Calculated properties

formula & space group & case & method & calculated E_gap with SO coupling [eV] \\
\hline
Hf0.625Ti0.375O2 & P21/c & random mixed crystal & DFT-HSE06 & 4.28 \\